Calculated properties

Cu2SnS2Se (Imm2, No. 44) by PET-OMAD-S (machine-learned potential) => cell volume per atom 20.5 Å^3/atom
MgCd2NpO6 (P2_1/c, No. 14) by r2SCAN+U => cell volume per atom 12.3 Å^3/atom